Simulation summary

PbPdNa₂ (space group C2/m)
functional: r2SCAN
average volume per atom: 25.5 Å^3/atom